Zr2Au3Ag in P4mm by PBEsol -> cell volume V (Z = 1) 109.6 Å³
tetragonal Ta3Zr5 in P4/mmm by AM05 -> conventional cell volume (8 atoms) 161.7 Å³
monoclinic RbB2F7 in C2 by r²SCAN+rVV10 -> cell volume V 273.4 Å³, number of formula units Z 2
tetragonal CaAg2SnTe4 in I-42m by PBEsol -> volume of the unit cell (Z = 2) 555.6 Å³
orthorhombic aluminum arsenite (AlAsO3) in Pnma by HSE06 -> unit cell volume 195.8 Å³, number of atoms in the cell 20
orthorhombic dimolybdenum nitride (Mo2N) in Pnnm by r²SCAN+SOC -> cell volume V 72.81 Å³, number of atoms in the cell 6
tetragonal Cu9Nb10F60 in I4/m by r²SCAN+U -> unit cell volume (Z = 2) 3850 Å³, volume per atom 24.37 Å³
antiperovskite Mn3ZnN in Pm-3m by r²SCAN -> cell volume V 61.25 Å³, number of formula units Z 1
orthorhombic C8O4Se2 in Pca2_1 by r²SCAN+D3(BJ) -> unit cell volume 840.2 Å³, number of atoms in the cell 56, volume per atom 15.00 Å³
orthorhombic Fr2ZnCdAs2 in Amm2 by LC-ωPBE -> unit cell volume 392.3 Å³, number of formula units Z 2
rhombohedral Cr3Mn2Ga2 in R-3m by r²SCAN -> cell volume V (hexagonal axes) 297.4 Å³, number of formula units Z 3
Mg5STe4 in Imm2 by r²SCAN -> cell volume V 624.3 Å³, number of atoms in the cell 20